Computed values

We ran r²SCAN on Sr9Pb3N2 (P-3m1, trigonal) and found that its total spin moment per formula unit is 0.86 μB.
When MgIn2SiN4 (P21/c, monoclinic) is calculated with r²SCAN, the magnetic moment per formula unit is 0.00 μB.
When Zn2(NH2)F3 (Pmn21, orthorhombic) is calculated with r²SCAN, the magnetic moment per formula unit is 0.00 μB.
We ran rVV10+SOC on PtV2SnS8 (P2/m) (remark: another spin order may be lower) and found that its total spin moment is 1.80 μB per formula unit.
When RbSrNb2O6 (P4/mmm) is calculated with r²SCAN, the net magnetic moment is 0.00 μB per formula unit.
We ran PBEsol+SOC on EuAg2Si2 (I4/mmm) (remark: other calculations of this phase find no net moment) and found that its total magnetic moment per formula unit is 6.68 μB.
When NdCu2GeP (I4mm, tetragonal) is calculated with PBEsol+U+SOC (remark: another spin order may be lower), the magnetic moment per formula unit is 3.18 μB.
We ran r2SCAN+rVV10 on Pb3Y8Bi5Te24 (Cm, monoclinic) and found that its magnetic moment is 0.00 μB per formula unit.
We ran r2SCAN+SOC on Co2Si (Fm-3m, cubic) (remark: other calculations of this phase find no net moment) and found that its magnetic moment per formula unit is 0.90 μB.
When HfWO4 (P2/c, monoclinic) is calculated with r²SCAN, the net magnetic moment is 0.00 μB per formula unit.
When CsBe2As2 (I4/mmm, tetragonal) is calculated with r2SCAN+rVV10, the total magnetic moment per formula unit is 0.00 μ_B.
When Fe32O35 (P1, triclinic) is calculated with r2SCAN+U, the net moment per formula unit is 0.00 μB.
When Heusler Pd2TiSn (Fm-3m, cubic) is calculated with PBE+D3, the net moment per formula unit is 0.00 μB.
We ran r²SCAN on B20 CrSi (remark: the magnetic order is undecided) and found that its net moment is 0.59 μB/formula unit.
When AgMnTe2 (P21/m, monoclinic) is calculated with r2SCAN+rVV10, the total spin moment is 4.0 μB/formula unit.
When CdGd3O (R-3m, rhombohedral) is calculated with HISS, the total magnetic moment per formula unit is 0.00 μ_B.
We ran r²SCAN on NpAl3 (Pm-3m, cubic) (remark: not the ground state) and found that its net magnetic moment is 3.57 μB per formula unit.
When Fe5Ge2 (R-3m, rhombohedral) is calculated with r²SCAN, the total spin moment is 12.26 μB per formula unit.
When layered perovskite Sr2RuO4 is calculated with vdW-DF3-opt2 (remark: in its own antiferromagnetic order), the magnetic moment is 0.00 μB per formula unit.
When BaSrH3Cl (P3m1, trigonal) is calculated with r2SCAN+rVV10, the total magnetic moment per formula unit is 0.00 μB.
When NbCo2Si (Fm-3m, cubic) is calculated with PBEsol, the total spin moment is 1.63 μB per formula unit.
When Na2PdSn2 (I41/a) is calculated with r²SCAN, the net moment per formula unit is 0.00 μB.
When WSb2O6 (P21, monoclinic) is calculated with r2SCANh, the net magnetic moment is 0.00 μB/formula unit.
When Hf2V2C3 (R-3m, rhombohedral) is calculated with r²SCAN, the net magnetisation is 0.00 μB per formula unit.